Calculated properties

r2SCAN gives B4Mn in Im-3m a density of 3.73 g/cm³, an energy above competing phases of 801 meV/atom, a cohesive energy of 5.03 eV/atom and a states at Fermi level of 0.24 per eV per atom. In experiments on B4Mn (monoclinic), the density is 4.45 g/cm³ (theoretical density).
r2SCAN gives AlMg8O in P3m1 a density of 2.07 g/cm³, a cohesive energy of 2.51 eV/atom and a states at Fermi level of 0.316 per eV per atom.
r²SCAN+rVV10 gives Y3AlS6 in Cmc21 a density of 3.57 g/cm³, an energy above competing phases of -2 meV/atom and a cohesive energy of 5.67 eV/atom.
r²SCAN+rVV10 gives EuHg2Pd in Cmcm a density of 12.17 g/cm³, an energy above competing phases of -24 meV/atom, a cohesive energy of 2.69 eV/atom and a states at Fermi level of 0.58 per eV per atom.